Calculated properties

| Compound | Space group | Functional | Result |
|---|---|---|---|
| SrMg | C2/m | DFT (r2SCAN) | energy above hull 65 meV/atom; cohesive energy 1.77 eV/atom; states at Fermi level 0.71 per eV per atom; unenhanced Sommerfeld coefficient 3.34 mJ/(mol K²); density 2.51 g/cm³ |
| Ba6As2NTe | P21/c, no. 14 | r2SCAN+rVV10 | energy above hull 113 meV/atom; cohesive energy 3.87 eV/atom; states at Fermi level 0.23 per eV per atom; unenhanced Sommerfeld coefficient 5.4 mJ/(mol K²); density 5.03 g/cm³; formation energy with spin-orbit coupling -1.195 eV/atom |
| TiMo3Fe8 | P3m1, no. 156 | DFT (r2SCAN) | energy above hull 130 meV/atom; cohesive energy 4.84 eV/atom; states at Fermi level 0.71 per eV per atom; unenhanced Sommerfeld coefficient 19.9 mJ/(mol K²); density 8.26 g/cm³ |
| Ca2Pt5Ag5 | Pmmm, no. 47 | DFT (r2SCAN) | energy above hull 161 meV/atom; cohesive energy 4.29 eV/atom; states at Fermi level 0.32 per eV per atom; unenhanced Sommerfeld coefficient 9.1 mJ/(mol K²); density 11.47 g/cm³; formation energy with spin-orbit coupling -0.359 eV/atom |
| Mg2PtSn2 | C2/m, no. 12 | DFT (r2SCAN) | energy above hull 80 meV/atom; cohesive energy 3.56 eV/atom; states at Fermi level 0.34 per eV per atom; unenhanced Sommerfeld coefficient 4.05 mJ/(mol K²); density 7.26 g/cm³; formation energy with spin-orbit coupling -0.426 eV/atom |
| Zr4In2N | I41/amd, no. 141 | DFT (r2SCAN) | energy above hull 52 meV/atom; cohesive energy 5.45 eV/atom; states at Fermi level 0.42 per eV per atom; unenhanced Sommerfeld coefficient 6.93 mJ/(mol K²); density 7.38 g/cm³ |
| Zr5Ga2Sn | I4/mcm | DFT (r2SCAN) | energy above hull 19 meV/atom; cohesive energy 5.27 eV/atom; states at Fermi level 0.68 per eV per atom; unenhanced Sommerfeld coefficient 12.88 mJ/(mol K²); density 6.97 g/cm³; formation energy with spin-orbit coupling -0.594 eV/atom |
| Cu2MnGaTe4 | I-42m | r2SCAN+rVV10 | energy above hull 29 meV/atom; cohesive energy 3.39 eV/atom; states at Fermi level 0.35 per eV per atom; unenhanced Sommerfeld coefficient 6.56 mJ/(mol K²); density 5.84 g/cm³; formation energy with spin-orbit coupling -0.291 eV/atom |
| MgRuZn4 | Immm, no. 71 | DFT (r2SCAN) | energy above hull 44 meV/atom; cohesive energy 2.47 eV/atom; states at Fermi level 0.33 per eV per atom; unenhanced Sommerfeld coefficient 4.68 mJ/(mol K²); density 7.54 g/cm³ |
| ZrRhPdAl | I-4m2, no. 119 | DFT (r2SCAN) | energy above hull 58 meV/atom; cohesive energy 5.60 eV/atom; states at Fermi level 0.23 per eV per atom; unenhanced Sommerfeld coefficient 2.20 mJ/(mol K²); density 8.51 g/cm³ |
| SrAu3Zn2 | Cmcm | DFT (r2SCAN) | energy above hull 6 meV/atom; cohesive energy 3.05 eV/atom; states at Fermi level 0.30 per eV per atom; unenhanced Sommerfeld coefficient 4.20 mJ/(mol K²); density 10.73 g/cm³; formation energy with spin-orbit coupling -0.556 eV/atom |
| Ta2NbB2 | P4/mbm, no. 127 | DFT (r2SCAN) | energy above hull 4 meV/atom; cohesive energy 7.67 eV/atom; states at Fermi level 0.24 per eV per atom; unenhanced Sommerfeld coefficient 2.85 mJ/(mol K²); density 12.57 g/cm³; formation energy with spin-orbit coupling -0.727 eV/atom |
| ZrPdAl | P63/mmc | DFT (r2SCAN) | energy above hull 57 meV/atom; cohesive energy 5.20 eV/atom; states at Fermi level 0.54 per eV per atom; unenhanced Sommerfeld coefficient 3.84 mJ/(mol K²); density 7.23 g/cm³ |
| SrIrIn2 | Cmcm | DFT (r2SCAN) | energy above hull 0.0 meV/atom; cohesive energy 3.96 eV/atom; states at Fermi level 0.49 per eV per atom; unenhanced Sommerfeld coefficient 4.64 mJ/(mol K²); density 8.71 g/cm³; formation energy with spin-orbit coupling -0.517 eV/atom |
| MgCo2RuC | P4/mmm, no. 123 | DFT (r2SCAN) | energy above hull 79 meV/atom; cohesive energy 4.98 eV/atom; states at Fermi level 0.54 per eV per atom; unenhanced Sommerfeld coefficient 6.35 mJ/(mol K²); density 7.27 g/cm³ |
| Zr4Ni2N | Fd-3m | DFT (r2SCAN) | energy above hull 37 meV/atom; cohesive energy 6.11 eV/atom; states at Fermi level 0.63 per eV per atom; unenhanced Sommerfeld coefficient 10.43 mJ/(mol K²); density 7.29 g/cm³ |